DFT results

- Ga2Te3 (I41md): r²SCAN and r²SCAN+rVV10 largest linear electro-optic coefficient 1.05 pm/V, maximum n³r 18.7 pm/V, largest electro-optic n³r normalised to the permittivity along the field 2.21 pm/V
- Ag3Cu3P2S8 (P1): r²SCAN largest linear electro-optic coefficient 2.41 pm/V, maximum n³r 52.1 pm/V, largest electro-optic n³r normalised to the permittivity along the field 5.51 pm/V
- Au3InTiTe4 (P-43m): r²SCAN and r²SCAN+rVV10 largest linear electro-optic coefficient 1.08 pm/V, maximum n³r 48.9 pm/V, largest electro-optic n³r normalised to the permittivity along the field 3.17 pm/V, refraction index 3.569
- Ba3SrMg2Te2O12 (R3m): r²SCAN largest linear electro-optic coefficient 0.59 pm/V, maximum n³r 4.13 pm/V, largest electro-optic n³r normalised to the permittivity along the field 0.26 pm/V
- ZnAlON (Pca21): r²SCAN largest linear electro-optic coefficient 1.81 pm/V, maximum n³r 17.4 pm/V, largest electro-optic n³r normalised to the permittivity along the field 1.86 pm/V
- ZnGeTeO6 (P312): r²SCAN largest linear electro-optic coefficient 0.63 pm/V, maximum n³r 5.14 pm/V, largest electro-optic n³r normalised to the permittivity along the field 0.40 pm/V
- spinel CuAl5S8: r²SCAN largest linear electro-optic coefficient 0.52 pm/V, maximum n³r 7.93 pm/V, largest electro-optic n³r normalised to the permittivity along the field 0.75 pm/V, refraction index 2.474
- MgHgTe2 (I-42d): r²SCAN and r²SCAN+rVV10 largest linear electro-optic coefficient 11.9 pm/V, maximum n³r 248 pm/V, largest electro-optic n³r normalised to the permittivity along the field 18.6 pm/V
- SrSi6N8 (Imm2): r²SCAN largest linear electro-optic coefficient 1.06 pm/V, maximum n³r 9.35 pm/V, largest electro-optic n³r normalised to the permittivity along the field 0.74 pm/V